[DFT (r2SCAN)] Na4BeAlSi4O12Cl (I-4): most intense Raman peak = 464 cm^-1, percentage contribution of the strongest mode to the total integrated Raman intensity = 19, Raman scattering efficiency S of the strongest mode = 7.6 ×10⁻⁹ per cm per sr, Raman scattering efficiency integrated over the whole spectrum = 40 ×10⁻⁹ per cm per sr, average electronic permittivity εel = 2.25
[r2SCAN+rVV10 and r2SCAN] ordered CuIn0.5Al0.5Te2 (I-4, #82): most intense Raman peak = 134 cm^-1, percentage contribution of the strongest mode to the total integrated Raman intensity = 63, Raman scattering efficiency S of the strongest mode = 17000 ×10⁻⁹ per cm per sr, Raman scattering efficiency integrated over the whole spectrum = 27000 ×10⁻⁹ per cm per sr, average electronic permittivity εel = 9.87
[DFT (r2SCAN)] YPS4 (I41/acd, #142): most intense Raman peak = 433 cm^-1, percentage contribution of the strongest mode to the total integrated Raman intensity = 36, Raman scattering efficiency S of the strongest mode = 1600 ×10⁻⁹ per cm per sr, Raman scattering efficiency integrated over the whole spectrum = 4300 ×10⁻⁹ per cm per sr, average electronic permittivity εel = 5.47
[DFT (r2SCAN)] SrMg2O3 (Immm): most intense Raman peak = 485 cm^-1, percentage contribution of the strongest mode to the total integrated Raman intensity = 46, Raman scattering efficiency S of the strongest mode = 13 ×10⁻⁹ per cm per sr, Raman scattering efficiency integrated over the whole spectrum = 28 ×10⁻⁹ per cm per sr, average electronic permittivity εel = 3.27
[r2SCAN+rVV10 and r2SCAN] PuBr3-type DyCl3: most intense Raman peak = 261 cm^-1, percentage contribution of the strongest mode to the total integrated Raman intensity = 70, Raman scattering efficiency S of the strongest mode = 140 ×10⁻⁹ per cm per sr, Raman scattering efficiency integrated over the whole spectrum = 210 ×10⁻⁹ per cm per sr, average electronic permittivity εel = 3.59
[r2SCAN+rVV10 and r2SCAN] AlCd2AgTe4 (I-42m, #121): most intense Raman peak = 122 cm^-1, percentage contribution of the strongest mode to the total integrated Raman intensity = 51, Raman scattering efficiency S of the strongest mode = 1400 ×10⁻⁹ per cm per sr, Raman scattering efficiency integrated over the whole spectrum = 2800 ×10⁻⁹ per cm per sr, average electronic permittivity εel = 7.53
[r2SCAN+rVV10 and r2SCAN] AgCd2GaSe4 (I-42m): most intense Raman peak = 158 cm^-1, percentage contribution of the strongest mode to the total integrated Raman intensity = 41, Raman scattering efficiency S of the strongest mode = 2000 ×10⁻⁹ per cm per sr, Raman scattering efficiency integrated over the whole spectrum = 4900 ×10⁻⁹ per cm per sr, average electronic permittivity εel = 7.06
[DFT (r2SCAN)] NiAs-type CrSe: most intense Raman peak = 125 cm^-1
[DFT (r2SCAN)] monoclinic LaSc3B4O12 (C2/c, #15): most intense Raman peak = 1247 cm^-1, percentage contribution of the strongest mode to the total integrated Raman intensity = 8, Raman scattering efficiency S of the strongest mode = 18 ×10⁻⁹ per cm per sr, Raman scattering efficiency integrated over the whole spectrum = 230 ×10⁻⁹ per cm per sr, average electronic permittivity εel = 3.50
[DFT (r2SCAN)] TmRbO2 (R-3m, #166): most intense Raman peak = 374 cm^-1, average electronic permittivity εel = 3.44
[DFT (r2SCAN)] Al4SrS7 (Pmn21, #31): most intense Raman peak = 261 cm^-1, percentage contribution of the strongest mode to the total integrated Raman intensity = 40, Raman scattering efficiency S of the strongest mode = 410 ×10⁻⁹ per cm per sr, Raman scattering efficiency integrated over the whole spectrum = 1000 ×10⁻⁹ per cm per sr, average electronic permittivity εel = 4.36
[DFT (r2SCAN)] BaZnB2O5 (C2): most intense Raman peak = 396 cm^-1, percentage contribution of the strongest mode to the total integrated Raman intensity = 16, Raman scattering efficiency S of the strongest mode = 14 ×10⁻⁹ per cm per sr, Raman scattering efficiency integrated over the whole spectrum = 92 ×10⁻⁹ per cm per sr, average electronic permittivity εel = 2.88
[DFT (r2SCAN)] SrCaZnN2 (I4mm): most intense Raman peak = 653 cm^-1, percentage contribution of the strongest mode to the total integrated Raman intensity = 33, Raman scattering efficiency S of the strongest mode = 540 ×10⁻⁹ per cm per sr, Raman scattering efficiency integrated over the whole spectrum = 1700 ×10⁻⁹ per cm per sr, average electronic permittivity εel = 5.70
[DFT (r2SCAN)] Hf3O3N2 (Cm, #8): most intense Raman peak = 679 cm^-1, percentage contribution of the strongest mode to the total integrated Raman intensity = 15, Raman scattering efficiency S of the strongest mode = 160 ×10⁻⁹ per cm per sr, Raman scattering efficiency integrated over the whole spectrum = 1100 ×10⁻⁹ per cm per sr, average electronic permittivity εel = 5.04
[DFT (r2SCAN)] TiCa4N4 (P-1, #2): most intense Raman peak = 87 cm^-1, percentage contribution of the strongest mode to the total integrated Raman intensity = 13, Raman scattering efficiency S of the strongest mode = 150 ×10⁻⁹ per cm per sr, Raman scattering efficiency integrated over the whole spectrum = 1200 ×10⁻⁹ per cm per sr, average electronic permittivity εel = 5.65
[DFT (r2SCAN)] hexagonal HoO3H3: most intense Raman peak = 3786 cm^-1, percentage contribution of the strongest mode to the total integrated Raman intensity = 45, Raman scattering efficiency S of the strongest mode = 160 ×10⁻⁹ per cm per sr, Raman scattering efficiency integrated over the whole spectrum = 370 ×10⁻⁹ per cm per sr, average electronic permittivity εel = 3.15
[r2SCAN+rVV10 and r2SCAN] POF (P21): most intense Raman peak = 583 cm^-1, percentage contribution of the strongest mode to the total integrated Raman intensity = 33, Raman scattering efficiency S of the strongest mode = 160 ×10⁻⁹ per cm per sr, Raman scattering efficiency integrated over the whole spectrum = 480 ×10⁻⁹ per cm per sr, average electronic permittivity εel = 2.69
[DFT (r2SCAN)] orthorhombic perovskite ScYO3: most intense Raman peak = 449 cm^-1, percentage contribution of the strongest mode to the total integrated Raman intensity = 13, Raman scattering efficiency S of the strongest mode = 45 ×10⁻⁹ per cm per sr, Raman scattering efficiency integrated over the whole spectrum = 340 ×10⁻⁹ per cm per sr, average electronic permittivity εel = 4.35
[DFT (r2SCAN)] CaSiAs2 (I-42d, #122): most intense Raman peak = 143 cm^-1, percentage contribution of the strongest mode to the total integrated Raman intensity = 24, Raman scattering efficiency S of the strongest mode = 1100 ×10⁻⁹ per cm per sr, Raman scattering efficiency integrated over the whole spectrum = 4700 ×10⁻⁹ per cm per sr, average electronic permittivity εel = 9.46
[DFT (r2SCAN)] AlZn2CuSe4 (I-42m, #121): most intense Raman peak = 181 cm^-1, percentage contribution of the strongest mode to the total integrated Raman intensity = 55, Raman scattering efficiency S of the strongest mode = 1000 ×10⁻⁹ per cm per sr, Raman scattering efficiency integrated over the whole spectrum = 1800 ×10⁻⁹ per cm per sr, average electronic permittivity εel = 6.71
[r2SCAN+rVV10 and r2SCAN] GaAgTeSe (Cc, #9): most intense Raman peak = 152 cm^-1, percentage contribution of the strongest mode to the total integrated Raman intensity = 66, Raman scattering efficiency S of the strongest mode = 11000 ×10⁻⁹ per cm per sr, Raman scattering efficiency integrated over the whole spectrum = 17000 ×10⁻⁹ per cm per sr, average electronic permittivity εel = 8.90
[DFT (r2SCAN)] TaZn2N3 (Cmc21, #36): most intense Raman peak = 819 cm^-1, percentage contribution of the strongest mode to the total integrated Raman intensity = 56, Raman scattering efficiency S of the strongest mode = 760 ×10⁻⁹ per cm per sr, Raman scattering efficiency integrated over the whole spectrum = 1400 ×10⁻⁹ per cm per sr, average electronic permittivity εel = 6.35
[DFT (r2SCAN)] Zr(PO4)F (C2/c): most intense Raman peak = 1013 cm^-1, percentage contribution of the strongest mode to the total integrated Raman intensity = 29, Raman scattering efficiency S of the strongest mode = 76 ×10⁻⁹ per cm per sr, Raman scattering efficiency integrated over the whole spectrum = 260 ×10⁻⁹ per cm per sr, average electronic permittivity εel = 2.94
[DFT (r2SCAN)] Pb3O4 (P42/mbc, #135): most intense Raman peak = 121 cm^-1, percentage contribution of the strongest mode to the total integrated Raman intensity = 35, Raman scattering efficiency S of the strongest mode = 810 ×10⁻⁹ per cm per sr, Raman scattering efficiency integrated over the whole spectrum = 2300 ×10⁻⁹ per cm per sr, average electronic permittivity εel = 5.25